Sc3GaAl2N6 (space group Cm) (+0.8% uniaxial strain along [001]) was studied in PET-MAD-S 1.6+D3(BJ) (machine-learned potential), where its elastic strain energy equals 0.608 meV atom⁻¹ and its uniaxial stress (tension positive) equals 2.070 GPa.